{"compound": "Al₅Zn₂Hf", "space_group": "C2/m", "method": "r2SCAN", "imaginary part of the interband dielectric function at 0.5 eV": 51, "imaginary part of the interband dielectric function at 0.75 eV": 50, "imaginary part of the interband dielectric function at 1 eV": 56, "imaginary part of the interband dielectric function at 1.25 eV": 51, "imaginary part of the interband dielectric function at 1.5 eV": 39, "imaginary part of the interband dielectric function at 2 eV": 38}
{"compound": "Rh₁₂YB₆", "space_group": "R3̄m", "method": "r2SCAN", "imaginary part of the interband dielectric function at 3 eV": 14, "imaginary part of the interband dielectric function at 5 eV": 9.0}